DFT results

The 193Ir Mössbauer effect in Y₅Ir₂Au (I4/mcm) was studied in r2SCAN, where its isomer shift against Ir metal (Ir) equals 2.55 mm/s.
Within r2SCAN, the 193Ir Mössbauer effect in YHfRhIr (F4̄3m) is found to have an isomer shift against Ir metal (Ir) of 1.85 mm/s and a quadrupole splitting (Ir) of 0.00 mm/s.
The 193Ir Mössbauer spectrum of Co5Ni6Ir (Immm) was studied in r2SCAN, where its isomer shift against Ir metal (Ir) equals 0.92 mm/s.
Within r2SCAN, the 193Ir Mössbauer effect in Sc₄IrPd₂Sn (R3̄m) is found to have an isomer shift against Ir metal (Ir) of 2.28 mm/s.
Within r2SCAN, the 193Ir Mössbauer effect in Hf₅Ru₄Ir (P4/mmm) is found to have an isomer shift against Ir metal (Ir) of 1.39 mm/s.
Within r2SCAN, the 193Ir Mössbauer effect in MgIrF₆ (P312) is found to have an isomer shift against Ir metal (Ir) of -1.81 mm/s.
The 193Ir Mössbauer effect in Ca₂IrZn (R3m) was studied in r²SCAN+rVV10, where its isomer shift against Ir metal (Ir) equals 1.51 mm/s.
The 193Ir Mössbauer effect in VNi₆Ir (Amm2) was studied in r2SCAN, where its isomer shift against Ir metal (Ir) equals 1.37 mm/s.
The 193Ir Mössbauer effect in La₂Rh₃Ir₂B₄ (Fmmm) was studied in r2SCAN, where its isomer shift against Ir metal (Ir) equals -0.04 mm/s.